Values from experiment

Co90Zr10 (amorphous, approximate) | measured | Sommerfeld coefficient 6 ×10⁻⁴ k_B/K per atom
Mg44.1Zn41.0Al14.9 (icosahedral quasicrystal (Bergman-type)) | measured | Sommerfeld coefficient 0.88 ×10⁻⁴ k_B/K per atom
Al70.5Pd21Re6.5Mn2 (icosahedral quasicrystal, Mackay-type) | measured | Sommerfeld coefficient 0.46 ×10⁻⁴ k_B/K per atom
(Mo0.6Ru0.4)80P20 (amorphous) | measured | Sommerfeld coefficient 4.9 ×10⁻⁴ k_B/K per atom
Zn81Sc13Mg6 (icosahedral quasicrystal) | measured | Sommerfeld coefficient 0.6 ×10⁻⁴ k_B/K per atom
Mo61Ru39 (σ) | measured | Sommerfeld coefficient 4.9 ×10⁻⁴ k_B/K per atom
Ni45Co5Mn36.5In13.5 (martensite (M phase)) | measured | Sommerfeld coefficient 3.7 ×10⁻⁴ k_B/K per atom
Al52.4Cu12.6Mg35 (icosahedral quasicrystal) | measured | Sommerfeld coefficient 1.3 ×10⁻⁴ k_B/K per atom
Ce60La20Ru20 (amorphous, film, approximate, extrapolated from above 7 K) | measured | Sommerfeld coefficient 60 ×10⁻⁴ k_B/K per atom
Fe92Hf8 (amorphous, total linear term, includes large magnetic excitation contribution) | measured | Sommerfeld coefficient 38 ×10⁻⁴ k_B/K per atom
Fe86Co4Zr10 (amorphous, includes extra magnetic contribution) | measured | Sommerfeld coefficient 19.4 ×10⁻⁴ k_B/K per atom
Ni76.41Al23.59 (Pm-3m, Cu3Au type, zero field, linear C/T vs T^2 fit) | measured | Sommerfeld coefficient 9.71 ×10⁻⁴ k_B/K per atom
Al72.5Mn17.4Si10.1 (polycrystal, α (1/1 crystalline approximant), approximate value) | measured | Sommerfeld coefficient 0.7 ×10⁻⁴ k_B/K per atom
Zr65Cu35 (amorphous) | measured | Sommerfeld coefficient 4.7 ×10⁻⁴ k_B/K per atom